{"formula": "LaPd3/silicon(110) contact", "xc": "DFT-r2SCAN", "specific interfacial energy [J m⁻²]": -0.47}
{"formula": "trinickel aluminide/aluminum nitride (000-1) contact", "xc": "DFT-r2SCAN", "specific interfacial energy [J m⁻²]": 2.19}
{"formula": "VCoSi/germanium(100) contact", "xc": "DFT-r2SCAN", "specific interfacial energy [J m⁻²]": 1.74}
{"formula": "beryllium/zinc oxide (000-1) contact", "xc": "DFT-r2SCAN", "specific interfacial energy [J m⁻²]": -4.09}
{"formula": "ScGa/AlGaN2(10-10) contact", "xc": "DFT-r2SCAN", "specific interfacial energy [J m⁻²]": 0.20}
{"formula": "YAu/H-terminated diamond(111) contact", "xc": "DFT-r2SCAN", "specific interfacial energy [J m⁻²]": -0.01}
{"formula": "Pt7Cu on 6H-SiC(0001)", "xc": "DFT-r2SCAN", "specific interfacial energy [J m⁻²]": -0.75}
{"formula": "yttrium arsenide/cadmium telluride (001) contact", "xc": "DFT-r2SCAN", "specific interfacial energy [J m⁻²]": -0.02}